1. matlockite-type neodymium oxychloride: r2SCAN vibrational free energy at 50 K 44 meV/atom, vibrational free energy at 100 K 41 meV/atom, vibrational free energy at 200 K 26 meV/atom, vibrational free energy at 298 K 2 meV/atom, vibrational free energy at 600 K -113 meV/atom, vibrational free energy at 1000 K -323 meV/atom
2. NbNiRhCu in I-4m2: r2SCAN reflectance dip wavelength 420 nm, R at the reflectance dip 52 %